DFT-r2SCAN predicts that Co1 Ni2 (P-3m1) has a shear modulus of 104 GPa and an E of 270 GPa.

DFT-r2SCAN gives Al1 Ba2 Sn2 (Ibam) a shear modulus of 15.1 GPa, an E of 38.8 GPa, a Poisson's ratio of 0.29, a mass per unit volume of 4.78 g cm⁻³, a bulk modulus of 30.2 GPa and a universal anisotropic index of 0.54.

DFT-r2SCAN gives Al3 Hf2 Ru1 (P6_3/mmc) a shear modulus of 101 GPa, an E of 249 GPa, a Poisson's ratio of 0.23, a mass per unit volume of 8.94 g cm⁻³, a bulk modulus of 155 GPa and a universal anisotropic index of 0.12.

r²SCAN+U gives Mn1 O3 Tb1 (Pnma) a shear modulus of 78.9 GPa, an E of 206 GPa, a Poisson's ratio of 0.30, a mass per unit volume of 7.60 g cm⁻³, a bulk modulus of 172 GPa and a universal anisotropic index of 0.27. Measurements on it find a bulk modulus of 188 GPa (orthorhombic, 298 K, Birch-Murnaghan fit, K0' free, high-pressure synchrotron XRD).

DFT-r2SCAN predicts that Ag2 Au1 Ba1 Zn1 (Imm2) has a shear modulus of 8.9 GPa, an E of 25.4 GPa, a Poisson's ratio of 0.42, a mass per unit volume of 8.51 g cm⁻³, a bulk modulus of 54.7 GPa and a universal anisotropic index of 1.4.

DFT-r2SCAN predicts that CsCo2P2 (I4/mmm) has a shear modulus of 45.2 GPa, an E of 109 GPa, a Poisson's ratio of 0.21, a mass per unit volume of 5.28 g cm⁻³, a bulk modulus of 60.1 GPa and a universal anisotropic index of 0.55.

r²SCAN+rVV10 predicts that Bi1 F6 O2 (P-1) has a shear modulus of 10.1 GPa, an E of 25.9 GPa, a Poisson's ratio of 0.28, a mass per unit volume of 4.86 g cm⁻³, a bulk modulus of 18.9 GPa and a universal anisotropic index of 1.6.

DFT-PBEsol gives Li2 Nb3 O6 (P6_3/mcm) a shear modulus of 77 GPa and an E of 194 GPa.

DFT-r2SCAN predicts that In1 Mg1 Pd1 (I4mm) has a shear modulus of 37.3 GPa, an E of 98.3 GPa, a Poisson's ratio of 0.32, a mass per unit volume of 7.54 g cm⁻³, a bulk modulus of 88.8 GPa and a universal anisotropic index of 2.0.

DFT-r2SCAN predicts that Ga4 Ni2 Y3 (C2/m) has a shear modulus of 48.6 GPa, an E of 123 GPa, a Poisson's ratio of 0.27, a mass per unit volume of 6.45 g cm⁻³, a bulk modulus of 84.8 GPa and a universal anisotropic index of 0.36.

DFT-r2SCAN predicts that Cr1 La1 O6 Pt1 (P-31c) has a shear modulus of 46.8 GPa, an E of 127 GPa, a Poisson's ratio of 0.36, a mass per unit volume of 6.86 g cm⁻³, a bulk modulus of 144 GPa and a universal anisotropic index of 1.2.

DFT-r2SCAN predicts that ordered NiGa0.8Al0.2 (P4/mmm) has a shear modulus of 57.0 GPa, an E of 155 GPa, a Poisson's ratio of 0.36, a mass per unit volume of 8.38 g cm⁻³, a bulk modulus of 178 GPa and a universal anisotropic index of 3.6.